At the HSE06+SOC level, MgP4 in P21/c shows a undoped Seebeck coefficient (best conducting, 600 K) of -534 μV/K, a undoped Seebeck coefficient (best conducting, 900 K) of -385 μV/K, a undoped Seebeck coefficient (second, 600 K) of 396 μV/K, a undoped Seebeck coefficient (second, 900 K) of 332 μV/K and a undoped Seebeck coefficient (third, 900 K) of 67 μV/K.
At the r2SCAN+SOC level, CrB-type TaB (remark: The undoped crystal's own electrons and holes change the coefficient by 10 μV/K or more up to 10²¹ per cm³ at 300 K, up to 10²¹ at 600 K and up to 10²¹ at 900 K, and the second set's often at heavier doping and lower temperature too. Those values, of which some even have their sign reversed, hang on the overlap, and on giving electrons and holes the same relaxation time. r2SCAN can close a real gap. HSE06 gives these bands no gap) shows a undoped Seebeck coefficient (a, 300 K) of -12 μV/K, a undoped Seebeck coefficient (a, 600 K) of -22 μV/K, a undoped Seebeck coefficient (a, 900 K) of -29 μV/K, a undoped Seebeck coefficient (b, 300 K) of -16 μV/K, a undoped Seebeck coefficient (b, 600 K) of -31 μV/K and a undoped Seebeck coefficient (b, 900 K) of -43 μV/K.
At the r2SCAN+SOC level, Ba2 Ga1 O1 Sb1 in P2₁/m (remark: The undoped crystal's own electrons and holes change the coefficient by 10 μV/K or more up to 10¹⁹ per cm³ at 600 K and up to 10²⁰ at 900 K, and the second set's often at heavier doping and lower temperature too. Those values, of which some even have their sign reversed, hang on the gap, and on giving electrons and holes the same relaxation time. r2SCAN usually makes a gap too narrow. HSE06 gives these bands a gap of 0.51 eV) shows a undoped Seebeck coefficient (best conducting, 300 K) of -268 μV/K, a undoped Seebeck coefficient (best conducting, 600 K) of -181 μV/K, a undoped Seebeck coefficient (best conducting, 900 K) of -145 μV/K, a undoped Seebeck coefficient (second, 300 K) of -342 μV/K, a undoped Seebeck coefficient (second, 600 K) of -156 μV/K and a undoped Seebeck coefficient (second, 900 K) of -99 μV/K.
According to r2SCAN+SOC, Ag1 Ge1 In1 Se4 in I-4 has a undoped Seebeck coefficient (900 K) of -629 μV/K.
According to r2SCAN+SOC, AgPSe in Pnma (remark: The undoped crystal's own electrons and holes change the coefficient by 10 μV/K or more up to 10²⁰ per cm³ at 300 K, up to 10²⁰ at 600 K and up to 10²¹ at 900 K, and the second set's often at heavier doping and lower temperature too. Those values, of which some even have their sign reversed, hang on the overlap, and on giving electrons and holes the same relaxation time. r2SCAN can close a real gap) has a undoped Seebeck coefficient (300 K) of -33 μV/K, a undoped Seebeck coefficient (600 K) of -40 μV/K and a undoped Seebeck coefficient (900 K) of -38 μV/K.
At the HSE06+SOC level, Cd1 Hg1 Te2 in P3m1 shows a undoped Seebeck coefficient (a, 300 K) of -453 μV/K, a undoped Seebeck coefficient (a, 600 K) of -242 μV/K, a undoped Seebeck coefficient (a, 900 K) of -169 μV/K, a undoped Seebeck coefficient (c, 300 K) of -525 μV/K, a undoped Seebeck coefficient (c, 600 K) of -258 μV/K and a undoped Seebeck coefficient (c, 900 K) of -177 μV/K.
At the r2SCAN+SOC level, In1 Mo3 Se3 in P6₃/m (remark: The undoped crystal's own electrons and holes change the coefficient by 10 μV/K or more up to 10²⁰ per cm³ at 300 K, up to 10²⁰ at 600 K and up to 10²⁰ at 900 K, and the second set's often at heavier doping and lower temperature too. Those values, of which some even have their sign reversed, hang on the overlap, and on giving electrons and holes the same relaxation time. r2SCAN can close a real gap. HSE06 gives these bands no gap) shows a undoped Seebeck coefficient (900 K) of -3 μV/K.
According to r2SCAN+SOC, Ba3 N2 Sb2 Sr3 in P6₃/mmc (remark: The undoped crystal's own electrons and holes change the coefficient by 10 μV/K or more up to 10¹⁸ per cm³ at 900 K, and the second set's often at heavier doping and lower temperature too. Those values hang on the gap, and on giving electrons and holes the same relaxation time. r2SCAN usually makes a gap too narrow. HSE06 gives these bands a gap of 1.25 eV) has a undoped Seebeck coefficient (a, 900 K) of -112 μV/K, a undoped Seebeck coefficient (c, 600 K) of 225 μV/K and a undoped Seebeck coefficient (c, 900 K) of 141 μV/K.